crystal	space group	functional	remark	undoped conductivity over relaxation time (300 K) [×10¹⁸ per Ω m s]	undoped conductivity over relaxation time (600 K) [×10¹⁸ per Ω m s]	undoped conductivity over relaxation time (900 K) [×10¹⁸ per Ω m s]
Pt3Ge	I4/mcm	r²SCAN+SOC	The undoped crystal's own electrons and holes change the coefficient by 10 μV/K or more up to 10²¹ per cm³ at 300 K, up to 10²¹ at 600 K and up to 10²¹ at 900 K, and the second set's often at heavier doping and lower temperature too. Those values hang on the overlap, and on giving electrons and holes the same relaxation time. HSE06 gives these bands no gap	35	46	58